Simulation summary

orthorhombic GaAl4P5 in Imm2 by SCAN → unit cell volume 407.6 Å³, number of formula units Z 2
BaCa14La in P4/mmm by DFT (r2SCAN) → unit cell volume 709.3 Å³, number of formula units Z 1
cubic RhIr3 in Pm-3m by DFT (r2SCAN) → unit cell volume (4 atoms) 56.28 Å³, volume per atom 14.07 Å³
hexagonal LaCuSn in P63/mmc by DFT (r2SCAN) → unit cell volume (6 atoms) 150.8 Å³
trigonal BaB2O3F2 in P321 by DFT-PBE → unit cell volume (Z = 1) 90.40 Å³
monoclinic Bi3AsTe6 in Cm by r2SCAN+D4 → unit cell volume (20 atoms) 677.0 Å³, volume per atom 33.85 Å³
FeSb3 in R-3c by DFT-PBE → unit cell volume (hexagonal axes, Z = 6) 556.1 Å³, volume per atom 23.17 Å³
monoclinic ZrSn3Se8 in P2/m by r2SCAN+D3(BJ)-ATM → unit cell volume (12 atoms) 319.7 Å³, volume per atom 26.64 Å³
cubic ZrRu2Ge in Fm-3m by PET-OMAD-S (machine-learned potential) → unit cell volume (Z = 4) 239.4 Å³
Mn4Fe2AlGa in Pmmm by PET-OMat-S (machine-learned potential) → unit cell volume 98.48 Å³, number of atoms in the cell 8
orthorhombic Sc2NiAs in Amm2 by r2SCAN+rVV10 → unit cell volume 139.9 Å³, number of formula units Z 2
BaSrZr2Te6 in P-6m2 by DFT-PBEsol → unit cell volume 325.7 Å³, number of formula units Z 1, volume per atom 32.57 Å³
Ce2NiGa12 in P4/nbm by DFT (r2SCAN) → unit cell volume 557.1 Å³, number of formula units Z 2
half-Heusler TiCoSn by r2SCANh → unit cell volume 211.8 Å³, number of atoms in the cell 12
In7P3Sb4 in R3m by PW91 → unit cell volume (hexagonal axes) 1362 Å³, number of atoms in the cell 42, volume per atom 32.42 Å³
orthorhombic AgO2 in Immm by optB88-vdW → unit cell volume 159.7 Å³, number of formula units Z 4